Simulation summary

RhPu2N2 in I4/mmm by r2SCAN meta-GGA → energy above hull 0.0 meV/atom, cohesive energy 5.56 eV/atom, states at Fermi level 0.82 per eV per atom, unenhanced Sommerfeld coefficient 9.60 mJ/(mol K²), density 13.58 g/cm³, formation energy with spin-orbit coupling -1.307 eV/atom
ZrNiAl in P-62m by r2SCAN meta-GGA → energy above hull 0.0 meV/atom, cohesive energy 5.32 eV/atom, states at Fermi level 0.34 per eV per atom, unenhanced Sommerfeld coefficient 2.43 mJ/(mol K²), density 6.18 g/cm³
ScRhSn4 in I4/mcm by r2SCAN meta-GGA → energy above hull 92 meV/atom, cohesive energy 4.11 eV/atom, states at Fermi level 0.36 per eV per atom, unenhanced Sommerfeld coefficient 5.10 mJ/(mol K²), density 7.59 g/cm³, formation energy with spin-orbit coupling -0.359 eV/atom
Hf2Pd4Au3 in C2/m by r2SCAN meta-GGA → energy above hull 9 meV/atom, cohesive energy 5.05 eV/atom, states at Fermi level 0.40 per eV per atom, unenhanced Sommerfeld coefficient 8.55 mJ/(mol K²), density 15.25 g/cm³, formation energy with spin-orbit coupling -0.689 eV/atom
Mo2Si2O7 in C2/m by r2SCAN+U, quasi-harmonic to first order, at constant pressure, with the electrons' part, if any → heat capacity at constant pressure at 300 K by r2SCAN+U 184 J/(mol K)
Zr2FeIn in P4/mmm by PBEsol+DMFT → electronic heat capacity coefficient γ 19.992 mJ/(mol K²)
Sr2ScPd3As4 in P-4m2 by r2SCAN meta-GGA → energy above hull 76 meV/atom, cohesive energy 4.14 eV/atom, states at Fermi level 0.38 per eV per atom, unenhanced Sommerfeld coefficient 9.1 mJ/(mol K²), density 6.67 g/cm³
Na5Mn2AlF12 in P-1 by a learned potential, harmonic, at constant volume, on a structure that the potential relaxed and DFT didn't → harmonic heat capacity at 298 K by a learned potential 428 J/(mol K)
MnPS4 in C2/m by r2SCAN+rVV10 → vibrational entropy (50 K) 6.0 J/(mol K), vibrational entropy (100 K) 27.0 J/(mol K), vibrational entropy (200 K) 84.6 J/(mol K), vibrational entropy (298 K) 132.6 J/(mol K), vibrational entropy (600 K) 229.2 J/(mol K), vibrational entropy (1000 K) 303.6 J/(mol K)
non-crystalline Si–B–N–H (30 at.% Si, 42 at.% B, 21 at.% N and 7 at.% H, 2.657 g/cm3) by r2SCAN+rVV10 (remark: a learned potential made the glass) → vibrational entropy at 300 K 1.21 k_B per atom, zero-point energy 118 meV/atom
Ca2RhIrSn4 in Amm2 by r2SCAN meta-GGA → energy above hull 2 meV/atom, cohesive energy 4.38 eV/atom, states at Fermi level 0.34 per eV per atom, unenhanced Sommerfeld coefficient 6.48 mJ/(mol K²), density 7.94 g/cm³, formation energy with spin-orbit coupling -0.654 eV/atom
CrAl(010) surface in Pnma, 4.1 Å thin film by PBEsol+DMFT → electronic heat capacity coefficient γ 12.832 mJ/(mol K²)